Calculated properties

Crystal	Symmetry	System	Method	Result
Mg6NiRh2	P42/mnm, tetragonal	-	r2SCAN	width of the hyperbolic frequency range 0.00 eV; mean ε2 over 800–2500 nm (interband only, no Drude term) 32
Ba2MgSnS5	Cmc21, orthorhombic	temp. 300 K	r²SCAN+rVV10	a-axis κ_ph within one 100 nm crystallite 1.5 W m-1 K-1; intragranular κ_lat along the b axis (grain size 100 nm) 0.47 W m-1 K-1; c-axis κ_ph within one 100 nm crystallite 0.60 W m-1 K-1